Simulation summary

| compound | space group | theory | result |
|---|---|---|---|
| Rb₄BrF₃ | Pm-3m, cubic | GGA-PBEsol | unit cell volume (Z = 1) 228.0 Å³ |
| MgAgAs-type ErPdSb | - | DFT-LDA | unit cell volume (Z = 4) 262.2 Å³; volume per atom 21.85 Å³ |
| Rb₂CuVO₄ | F-43m, cubic | r2SCAN meta-GGA | unit cell volume 596.8 Å³; number of formula units Z 4 |
| SnSiGe₅C | Cm, monoclinic | GFN1-xTB (tight binding) | unit cell volume 343.3 Å³; number of formula units Z 2 |